Calculated properties

tetragonal Ca2In8Bi (P4/mmm); r²SCAN; density of electronic states at εF: 0.49 per eV per atom
orthorhombic Zr2AgAl (Pmmm); r²SCAN; density of electronic states at εF: 0.78 per eV per atom
Y3C2Sb (P63/mmc); r²SCAN; density of electronic states at εF: 0.54 per eV per atom
orthorhombic Sr2Pd3Ge5 (Ibam); r²SCAN; density of electronic states at εF: 0.34 per eV per atom
orthorhombic MnAu14Sb (Amm2); r²SCAN; density of electronic states at εF: 0.29 per eV per atom
CaPd3Cu2 (P6/mmm); r²SCAN; density of electronic states at εF: 0.37 per eV per atom
HfNbCN (R3m); r²SCAN; density of electronic states at εF: 0.33 per eV per atom
monoclinic Ba2Pd6AuSb (C2/m); r²SCAN; density of electronic states at εF: 0.33 per eV per atom
tetragonal Sr2Pd3Zn4Al (P-4m2); r²SCAN; density of electronic states at εF: 0.41 per eV per atom
CsCl-type TiOs; r²SCAN; density of electronic states at εF: 0.16 per eV per atom
tetragonal Sr4PdPt (I41/amd); r²SCAN; density of electronic states at εF: 0.14 per eV per atom
tetragonal ordered LaMg0.5Zn1.5Cu2 (P-4m2); r²SCAN; density of electronic states at εF: 0.71 per eV per atom
hexagonal YPt2Cu3 (P6/mmm); r²SCAN; density of electronic states at εF: 0.27 per eV per atom
tetragonal Mg2ZrRh (I4/mmm); r²SCAN; density of electronic states at εF: 0.47 per eV per atom
Sc2Ni3Ga9 (C2/c); r²SCAN; density of electronic states at εF: 0.51 per eV per atom
VNiPd6 (P4/mmm); r²SCAN; density of electronic states at εF: 0.91 per eV per atom
MgAg2Zn2 (C2/m); r²SCAN; density of electronic states at εF: 0.24 per eV per atom
triclinic IrIn8Bi2 (P-1); r²SCAN; density of electronic states at εF: 0.36 per eV per atom
orthorhombic W3Ru3Pt2 (Pmmm); r²SCAN; density of electronic states at εF: 0.60 per eV per atom
tetragonal MgSc4S5 (I4/m); r²SCAN; density of electronic states at εF: 0.45 per eV per atom
orthorhombic CaLaCo2Ge4 (Amm2); r²SCAN; density of electronic states at εF: 0.55 per eV per atom
AlB2-type ScB2 (P6/mmm); r²SCAN; density of electronic states at εF: 0.28 per eV per atom
monoclinic Zr5O2 (C2/c); r²SCAN; density of electronic states at εF: 0.34 per eV per atom
Rh5PdSn3 (P63/mcm); r²SCAN; density of electronic states at εF: 0.85 per eV per atom
tetragonal ordered ZnIn0.5Ga4.5 (I41/amd); r²SCAN; density of electronic states at εF: 0.32 per eV per atom
tetragonal Cu3Al (I4/mmm); r²SCAN; density of electronic states at εF: 0.30 per eV per atom
orthorhombic SrAu2ZnGe (Imm2); r²SCAN; density of electronic states at εF: 0.35 per eV per atom
tetragonal ScZrZn2 (P4/mmm); r²SCAN; density of electronic states at εF: 0.61 per eV per atom
orthorhombic MgTaB4 (Immm); r²SCAN; density of electronic states at εF: 0.17 per eV per atom
TaGe (Immm); r²SCAN; density of electronic states at εF: 0.21 per eV per atom
orthorhombic Y3Au2Al9 (Immm); r²SCAN; density of electronic states at εF: 0.24 per eV per atom
rhombohedral Ca2SnS (R-3m); r2SCAN+rVV10; density of electronic states at εF: 0.17 per eV per atom